Simulation summary

formula	symmetry	method	result
calcium yttrium gallium oxide (CaYGa3O7)	No. 35	DFT (r2SCAN)	hole mass (along b) 1.6 m_e; hole mass (along a) 4.0 m_e; hole mass (along c) 14 m_e
CsGeH	P21/m	r2SCAN+rVV10	hole mass (at 11° from a) 0.75 m_e; hole mass (along b) 0.85 m_e; hole mass (at 11° from the normal to the ab plane) 3.6 m_e
thiourea (CH4N2S)	No. 62	r2SCAN+rVV10	hole mass (along c) 0.79 m_e; hole mass (along a) 0.93 m_e
Cu2BaSiS4	No. 23	DFT (r2SCAN)	hole mass (along b) 0.49 m_e; hole mass (along c) 0.64 m_e; hole mass (along a) 1.0 m_e
RbLi6OsO6	R-3m	DFT (r2SCAN)	hole mass (in the ab plane) 22 m_e; hole mass (along c) 32 m_e
MnFrAtO6	No. 149	r2SCAN+U	hole mass (in the ab plane) 21 m_e
Na2Al2O(BO3)2	Cc	DFT (r2SCAN)	hole mass (at 22° from a) 8.1 m_e; hole mass (along b) 12 m_e; hole mass (at 5° from [101]) 14 m_e
PdRb2I2Cl2	No. 25	r2SCAN+rVV10	hole mass (along a) 0.88 m_e; hole mass (along b) 5.3 m_e; hole mass (along c) 18 m_e
Al4TiO8	C2/m	DFT (r2SCAN)	hole mass (at 9° from the normal to the ab plane) 4.6 m_e; hole mass (along b) 4.7 m_e; hole mass (at 9° from a) 13 m_e
GaN2H6Cl3	No. 12	r2SCAN+rVV10	hole mass (along b) 1.7 m_e; hole mass (at 4° from the normal to the bc plane) 4.3 m_e; hole mass (at 4° from c) 39 m_e
barium terbium manganese oxide (Ba2Tb2Mn4O11)	No. 72	r2SCAN+U	hole mass (along a) 0.37 m_e; hole mass (along c) 2.9 m_e
francium platinum selenide (FrPt2Se3)	No. 166	r2SCAN+rVV10	hole mass (in the ab plane) 1.6 m_e; hole mass (along c) 3.3 m_e
BaAtF	No. 129	r2SCAN+rVV10	hole mass (in the ab plane) 1.1 m_e; hole mass (along c) 28 m_e
sodium copper manganese telluride (NaCuMnTe2)	No. 156	r2SCAN+rVV10	hole mass (in the ab plane) 0.41 m_e; hole mass (along c) 5.3 m_e
thallium magnesium indium chloride (TlMg2In2Cl7)	No. 12	r2SCAN+rVV10	hole mass (along b) 0.96 m_e; hole mass (along a) 1.2 m_e
alpha-sodium antimony disulfide	-	DFT (r2SCAN)	hole mass (at 10° from a) 0.28 m_e; hole mass (along b) 0.38 m_e; hole mass (at 10° from the normal to the ab plane) 0.89 m_e
CsLiSeO4	P31c	DFT (r2SCAN)	hole mass (in the ab plane) 8.8 m_e; hole mass (along c) 2.4 m_e
sodium beryllium gallium chloride (NaBe2GaCl6)	No. 15	DFT (r2SCAN)	hole mass (at 7° from [101]) 5.7 m_e; hole mass (at 22° from c) 8.7 m_e; hole mass (along b) 11 m_e
C15H11F3N2O2Pd	No. 9	r2SCAN+rVV10	hole mass (along b) 1.5 m_e; hole mass (along c) 17 m_e
yttrium silver fluoride (YAgF4)	No. 141	DFT (r2SCAN)	hole mass (in the ab plane) 8.2 m_e; hole mass (along c) 20 m_e
lithium thallium vanadium chloride (LiTl2VCl5)	No. 36	r2SCAN+U+rVV10	hole mass (along a) 2.7 m_e; hole mass (along c) 4.9 m_e
radium vanadium sulfide (Ra3V2S8)	No. 166	r2SCAN+rVV10	hole mass (in the ab plane) 0.92 m_e; hole mass (along c) 1.8 m_e
Ca2Ba2P2Se	No. 139	r2SCAN+rVV10	hole mass (in the ab plane) 1.9 m_e; hole mass (along c) 0.31 m_e
K2TlCdCl5	Immm	r2SCAN+rVV10	hole mass (along b) 0.53 m_e